DFT results

Calculations on CeThSb2N2 (space group P4mm) with r2SCAN meta-GGA yield a cell volume V (Z = 1) of 138.2 Å³.
Calculations on SnPbSe₂ (space group R-3m, no. 166) with DFT-LDA yield a cell volume V (hexagonal axes) of 316.3 Å³ and a number of formula units Z of 3.
Calculations on ZnMgSe₂ (space group P6₃mc, no. 186) with DFT (PBE) yield a cell volume V (8 atoms) of 201.6 Å³.
Calculations on K2GeF6 (space group P63mc) with r2SCAN meta-GGA yield a cell volume V of 260.3 Å³ and a number of atoms in the cell of 18.
Calculations on GaAlNAs (space group Pmm2, no. 25) with revPBE+D3(BJ) yield a cell volume V (Z = 1) of 63.61 Å³.
With PET-OMAD-S (machine-learned potential), we obtain for Al₂Cu₂SSe₃ (space group C2, no. 5) a cell volume V of 326.6 Å³ and a number of atoms in the cell of 16.
With HSE06 hybrid DFT, we obtain for Nb₅Li₁₁Na₄O₂₀ (space group P2/c, no. 13) a cell volume V (80 atoms) of 797.6 Å³.
With r2SCAN meta-GGA, we obtain for Zn₃CoMg₂ (space group R-3m, no. 166) a cell volume V (hexagonal axes) of 272.3 Å³ and a number of atoms in the cell of 18.
With optB88-vdW, we obtain for SnCdNa₂Se₄ (space group I-4, no. 82) a cell volume V of 496.1 Å³ and a number of formula units Z of 2.
With r2SCAN meta-GGA, we obtain for Al₂Zn₉Ca (space group I4₁/amd, no. 141) a cell volume V of 769.0 Å³ and a number of formula units Z of 4.
With DFT (PBEsol), we obtain for AlSi₂P (space group R3m, no. 160) a cell volume V (hexagonal axes) of 244.7 Å³ and a number of atoms in the cell of 12.
With r2SCAN+U, we obtain for Ba₃Fe₃O₁₂B₂ (space group R-3m, no. 166) a cell volume V (hexagonal axes) of 789.6 Å³ and a number of atoms in the cell of 60.
Calculations on AlGaIn₂O₆ (space group Cm, no. 8) with DFT (PBE) yield a cell volume V (20 atoms) of 244.0 Å³.
With EAM (force field), we obtain for Pd4Al3 (space group Immm) (remark: doubtful: it relaxed to a cell whose proportions differ from the given one's by over 8%) a cell volume V (Z = 2) of 217.2 Å³.
Calculations on Cs2NaWBr6 (space group Fm-3m) with r2SCAN+rVV10 yield a cell volume V (Z = 4) of 1292 Å³ and a volume per atom of 32.31 Å³.
With EAM (force field), we obtain for AgMo₅ (space group P2/m, no. 10) a cell volume V of 96.78 Å³ and a number of formula units Z of 1.